rhombohedral VHfCN in R3m; PET-OMat-S (machine-learned potential); cell volume V (hexagonal axes, Z = 3) 126.6 Å³; volume per atom 10.55 Å³
hexagonal BaHOCl in P6₃mc; MACE-MPA-0 (machine-learned potential); cell volume V (Z = 2) 185.6 Å³
B1 rubidium chloride; GGA-PBEsol; cell volume V (8 atoms) 279.9 Å³; volume per atom 34.99 Å³
tetragonal SrMg₂PtSi in I4mm; r²SCAN; cell volume V (Z = 2) 221.5 Å³
Pt3Se2Te4 in Cm; SevenNet-l3i5 (machine-learned potential); cell volume V 469.5 Å³; number of formula units Z 2
tetragonal Sc₂CO in I4₁/amd; r²SCAN; cell volume V (16 atoms) 190.2 Å³
cubic silicon diphosphide; r2SCAN+D3; cell volume V 184.4 Å³; number of atoms in the cell 12; volume per atom 15.37 Å³
tetragonal Co₂TaSi₂ in I4/mmm; DFT-LDA; cell volume V 121.8 Å³; number of atoms in the cell 10
hexagonal ordered Ta₀.₅Nb₀.₅N in P6̄m2; GGA-PBEsol; cell volume V 41.75 Å³; number of atoms in the cell 4
hcp thallium; r2SCAN0; cell volume V 59.14 Å³; number of atoms in the cell 2
monoclinic TiPt₂SSe₅ in Cm; rev-vdW-DF2; cell volume V 380.5 Å³; number of formula units Z 2
orthorhombic YHf₃N₄ in Cmmm; r²SCAN; cell volume V (16 atoms) 195.2 Å³
TiPtS4 in P2/m; PBE+D3(BJ); cell volume V (Z = 1) 109.0 Å³
Y5LuN6 in C2/m; GGA-PBEsol; cell volume V (Z = 2) 338.4 Å³
Ba2SrTi3O9 in Amm2; GGA-PBEsol; cell volume V (Z = 2) 371.6 Å³
rhombohedral LaPdGaSn in R3m; optB88-vdW; cell volume V (hexagonal axes) 283.3 Å³; number of formula units Z 3; volume per atom 23.61 Å³
tetragonal CuAuAgIn in I4̄m2; MACE-MPA-0 (machine-learned potential); cell volume V (8 atoms) 139.4 Å³
rhombohedral SnSi₆C₃Ge₄ in R3m; GGA-PBEsol; cell volume V (hexagonal axes, 42 atoms) 714.0 Å³
tetragonal YbPd₂Pt in P4/mmm; GGA-PBEsol (remark: doubtful: two programs disagree under PBEsol); cell volume V 63.38 Å³; number of atoms in the cell 4
Al4Si2SeS in C2; HSE; cell volume V 359.2 Å³; number of formula units Z 2
tetragonal ordered TaW₀.₅Mo₂.₅ in I4/mmm; HSE; cell volume V 256.2 Å³; number of atoms in the cell 16
tetragonal CaAuPtGe₂ in I4̄m2; PET-OMAD-S (machine-learned potential); cell volume V 192.0 Å³; number of atoms in the cell 10; volume per atom 19.20 Å³
triclinic Tl₂SiSe₃ in P1̄; r2SCAN+rVV10; cell volume V 342.5 Å³; number of atoms in the cell 12
cubic Fe₃Cu in Fm3̄m; GGA-PBEsol; cell volume V 180.3 Å³; number of atoms in the cell 16; volume per atom 11.27 Å³